Calculated properties

- Nb2W5 (space group R-3m): OFR2 cell volume V (hexagonal axes, Z = 3) 340.5 Å³
- Pb2CdSnTe4 (space group Cccm): PBEsol unit-cell volume 996.9 Å³, number of formula units Z 4, volume per atom 31.15 Å³
- TiSnTe4 (space group P3m1): rVV10 unit cell volume 187.1 Å³, number of formula units Z 1
- U2RhMg8 (space group P4/mmm): PET-OMat-S (machine-learned potential) volume of the conventional unit cell (11 atoms) 260.8 Å³, volume per atom 23.71 Å³